Computed values

## GaIn₅N₃Sb₃ (space group Pmm2)
SevenNet-l3i5 (machine-learned potential) results
remark: doubtful: it relaxed to a cell whose proportions differ from the given one's by over 8%
arithmetic mean of the Voigt and Reuss shear moduli: 10.05 GPa
isotropic Young's modulus in the Voigt–Reuss–Hill (VRH) scheme: 28.43 GPa
Poisson's ratio from the Hill-averaged bulk and shear moduli: 0.415
longitudinal sound velocity vl (polycrystalline): 3.269 km s⁻¹
transverse elastic wave velocity in the polycrystal: 1.247 km s⁻¹
θD^el: 149.2 K

## Ta-Pd compound TaPd₅ (space group C2/m)
GGA-PBEsol results
remark: without LO-TO splitting
maximum zone-center phonon frequency (no LO-TO splitting): 217 cm⁻¹